Task: estimate the r2SCAN meta-GGA result for a (1 1 1) slab of Ca$_{4}$MgAu intermetallic (F-43m, cubic) (terminated by 3 Ca, with Mg beneath).
Answer: work function φ 2.82 eV

Q: What does r2SCAN meta-GGA give for a (1 0 0) slab of Mn$_{4}$Rh$_{2}$AlGe (manganese rhodium aluminum germanide) (I4mm, tetragonal)?
A: The work function φ is 4.58 eV.

Task: estimate the r2SCAN meta-GGA result for a (1 1 0) slab of Pd$_{2}$ZrIn intermetallic (Fm-3m, cubic) (Pd$_{2}$ZrIn-terminated, with Pd$_{2}$ZrIn beneath).
Answer: work function φ 4.03 eV

Task: estimate the r2SCAN meta-GGA result for a (0 1 5) slab of MnTh$_{2}$N$_{3}$ (manganese thorium nitride) (Immm, orthorhombic).
Answer: work function φ 2.65 eV